tetragonal CaCoF4 (space group #88) by r²SCAN+U => quadrupole coupling size (Co) 21.0 MHz, highest NQR line (Co) 4.51 MHz, field gradient Vzz (F) 5.46 ×10²¹ V/m², field gradient's asymmetry (F) 0.08
SrTiNbIr2 (space group I-4m2) by DFT-r2SCAN => quadrupole coupling size (Ti) 31.5 MHz, highest NQR line (Ti) 6.75 MHz, field gradient Vzz (Nb) 9.80 ×10²¹ V/m², field gradient's asymmetry (Nb) 0.00, quadrupole coupling size (Nb) 75.9 MHz, highest NQR line (Nb) 12.6 MHz
tetragonal Ca2Cu3PdSn4 (space group #115) by DFT-r2SCAN => quadrupole coupling size (Pd) 23.2 MHz, highest NQR line (Pd) 6.95 MHz
trigonal As2K2PdSe6 (space group #147) by r²SCAN+rVV10 => quadrupole coupling size (As) 122 MHz, highest NQR line (As) 61.2 MHz, field gradient Vzz (Se) -36.9 ×10²¹ V/m², field gradient's asymmetry (Se) 0.69
hexagonal EuHPZn (space group #186) by DFT-r2SCAN => quadrupole coupling size (H) 0.026 MHz, highest NQR line (H) 0.019 MHz
tetragonal Co2Pd (space group #139) by DFT-r2SCAN => quadrupole coupling size (Pd) 47.2 MHz, highest NQR line (Pd) 14.1 MHz
monoclinic sodium indium double tungstate (space group #13) by DFT-r2SCAN => quadrupole coupling size (In) 103 MHz, highest NQR line (In) 15.8 MHz, field gradient Vzz (W) -15.5 ×10²¹ V/m², field gradient's asymmetry (W) 0.94
Li4GeRuO6 (space group C2) by DFT-r2SCAN => quadrupole coupling size (Ru) 216 MHz, highest NQR line (Ru) 64.9 MHz
monoclinic LaMg3Ni (space group #11) by DFT-r2SCAN => quadrupole coupling size (Ni) 26.4 MHz, highest NQR line (Ni) 13.5 MHz
tugtupite (AlBeClNa4O12Si4) by DFT-r2SCAN => quadrupole coupling size (Be) 0.043 MHz, highest NQR line (Be) 0.021 MHz, field gradient Vzz (Al) -0.41 ×10²¹ V/m², field gradient's asymmetry (Al) 0.00, quadrupole coupling size (Al) 1.47 MHz, highest NQR line (Al) 0.441 MHz
monoclinic CrMg2N4Ti (space group #10) by DFT-r2SCAN => quadrupole coupling size (Ti) 8.84 MHz, highest NQR line (Ti) 1.83 MHz
orthorhombic OSc2Zr (space group #65) by DFT-r2SCAN => quadrupole coupling size (O) 2.52 MHz, highest NQR line (O) 0.719 MHz
rhombohedral CuIrS2 (space group #166) by DFT-r2SCAN => quadrupole coupling size (S) 2.08 MHz, highest NQR line (S) 1.04 MHz
dittmarite-type KMgPO4·H2O by DFT-r2SCAN => quadrupole coupling size (Mg) 2.06 MHz, highest NQR line (Mg) 0.578 MHz, field gradient Vzz (H) 3.67 ×10²¹ V/m², field gradient's asymmetry (H) 0.07, quadrupole coupling size (H) 0.253 MHz, highest NQR line (H) 0.194 MHz
hexagonal AlCLuO (space group #186) by DFT-r2SCAN => quadrupole coupling size (Al) 0.323 MHz, highest NQR line (Al) 0.097 MHz, field gradient Vzz (C) -0.35 ×10²¹ V/m², field gradient's asymmetry (C) 0.00, field gradient Vzz (O) 2.03 ×10²¹ V/m², field gradient's asymmetry (O) 0.00
Na2BiInSe4 (space group P2/m) by r²SCAN+rVV10 => quadrupole coupling size (In) 13.9 MHz, highest NQR line (In) 2.20 MHz
tetragonal Cs2I7Pb2Rb (space group #139) by r²SCAN+rVV10 => quadrupole coupling size (Rb) 1.72 MHz, highest NQR line (Rb) 0.859 MHz, field gradient Vzz (Pb) -5.16 ×10²¹ V/m², field gradient's asymmetry (Pb) 0.00
tetragonal AgCuMg2 (space group #123) by DFT-r2SCAN => quadrupole coupling size (Cu) 3.17 MHz, highest NQR line (Cu) 1.58 MHz, field gradient Vzz (Ag) -0.33 ×10²¹ V/m², field gradient's asymmetry (Ag) 0.00
TlYZnS3 (space group Cmcm) by DFT-r2SCAN => quadrupole coupling size (Zn) 12.6 MHz, highest NQR line (Zn) 3.78 MHz
monoclinic CdI2O2Sr2 (space group #14) by r²SCAN+rVV10 => quadrupole coupling size (I) 156 MHz, highest NQR line (I) 42.7 MHz
Sr2La4P3O2 (space group I4/mmm) by r²SCAN+rVV10 => quadrupole coupling size (La) 65.3 MHz, highest NQR line (La) 13.8 MHz, field gradient Vzz (O) 0.05 ×10²¹ V/m², field gradient's asymmetry (O) 0.00, quadrupole coupling size (O) 0.034 MHz, highest NQR line (O) 0.010 MHz
monoclinic Ag2AsKSSe3 (space group #8) by r²SCAN+rVV10 => quadrupole coupling size (S) 32.1 MHz, highest NQR line (S) 16.7 MHz
orthorhombic MgRh2Zr2 (space group #71) by DFT-r2SCAN => quadrupole coupling size (Zr) 2.17 MHz, highest NQR line (Zr) 0.620 MHz, field gradient Vzz (Rh) 11.1 ×10²¹ V/m², field gradient's asymmetry (Rh) 0.52
Hf3Zr3IrBi2 (space group P-62m) by DFT-r2SCAN => quadrupole coupling size (Zr) 28.5 MHz, highest NQR line (Zr) 7.83 MHz, field gradient's asymmetry (Bi) 0.00